DFT results

Within r2SCAN with HSE06 band edges, Ho on Na's site in NaCuTiS3 (Pnma) (in the growth that favours it most) (remark: further charges may be stable) is found to have a formation energy (charge +2, Fermi level at VBM) of -0.35 eV.
An In self-interstitial in 2H-copper indium oxide (at the allowed chemical potentials that minimize its formation energy) was studied in r2SCAN with HSE06 band edges (remark: further charges may be stable), where its formation energy (charge +2, Fermi level at VBM) equals 2.25 eV and its formation energy (charge +1, Fermi level at VBM) equals 2.71 eV.